Hf3CB2 (I4/mmm, #139) by PBEsol → formation energy from the elements -0.61 eV atom⁻¹
SrAl4Ga2 (Pmm2) by r2SCAN-L (remark: doubtful: it includes the strain energy of another functional's geometry) → formation energy from the elements -0.19 eV atom⁻¹
LaZrC (Pmmn) by r2SCAN → formation energy from the elements -0.53 eV atom⁻¹
ZnBe2Zr2 (Cmmm, #65) by r2SCAN → formation energy from the elements -0.26 eV atom⁻¹